First-principles data

| compound | symmetry | case | theory | remark | result |
|---|---|---|---|---|---|
| ZnSnP₂(110) grown on BeTe(110) | - | - | r²SCAN+rVV10 with dielectric-dependent hybrid r²SCAN band edges | not checked against measurements | valence-band edge of ZnSnP₂ above that of BeTe 0.03 eV; conduction-band edge of ZnSnP₂ above that of BeTe -0.91 eV |
| ScNiPdAl | F4̄3m, #216 | - | r2SCAN meta-GGA | - | real relative permittivity (n² − k²) at 633 nm -2.7; imaginary dielectric function ε2(633 nm) 8.2 |
| CI4 | C2/c | at 8 GPa | RS-DDH | - | computed band gap 1.12 eV |
| TlNpSn2Cl8 | P-1 | - | r²SCAN+rVV10 | - | electron effective mass at 22° from the b axis 24 mₑ; electron effective mass along a direction 24° from [100] 35 mₑ |
| YCu₈Ga₇O₁₆ | C2/m, #12 | - | DFT (PBEsol) | - | V/N 11.4 Å^3/atom |
| Li2Ag(CO3)2 | P-1 | - | HSE06 hybrid DFT | - | computed band gap 2.10 eV |
| Zr6CoAs2 | P-62m | (0001) surface, ending in Zr3Co over Zr3As2 and, on the other side, ending in Zr3As2 over Zr3Co | r2SCAN meta-GGA | - | average surface energy of the two slab faces 1.89 J/m²; isotropic part of the mean tensile surface stress 2.3 N/m |
| C₈H₁₃CdCl₂N₅O₄ | P1̄, #2 | vacancy on the hydrogen sublattice (V(H)), site 2i at 0.02 0.88 0.15, in equilibrium with the phases into which the crystal would decompose | r²SCAN+rVV10 with HSE06 band edges | - | formation energy E_f of the defect with charge +1 for a Fermi level at the top of the valence band 0.17 eV; formation energy E_f of the defect with charge 0 for a Fermi level at the top of the valence band 2.37 eV; formation energy E_f of the defect with charge -1 for a Fermi level at the top of the valence band 4.27 eV |
| Sc4InGa3 | Pmm2 | - | r2SCAN meta-GGA | - | bare plasma frequency ωpl 3.26 eV; rms Fermi velocity ⟨v_F²⟩^(1/2) 3.45 ×10⁵ m/s; λ × ρ0 17.3 ×10⁻¹⁶ Ω m²; lowest free-carrier plasma energy 2.52 eV; maximum plasma frequency 3.66 eV; resistivity–mean free path product along the best axis 13.1 ×10⁻¹⁶ Ω m² |
| Pd2PtGa | P4/mmm | - | r2SCAN meta-GGA | - | partial DOS of Pd 4d states at EF per eV and Pd atom 0.98; partial DOS of Pt 5d states at EF per eV and Pt atom 0.95; partial DOS of Ga 4s states at EF per eV and Ga atom 0.22; partial DOS of Ga 4p states at EF per eV and Ga atom 0.14 |
| Sc2Co5AlB2 | P4/mbm | - | r2SCAN meta-GGA | - | partial DOS of Sc 3d states at EF per eV and Sc atom 0.23; partial DOS of Co 3d states at EF per eV and Co atom 0.24; partial DOS of Al 3p states at EF per eV and Al atom 0.069; partial DOS of B 2p states at EF per eV and B atom 0.10 |
| Co₃Ti(PO₄)₄ | Pm, #6 | - | r²SCAN+U | - | bulk modulus B 64 GPa |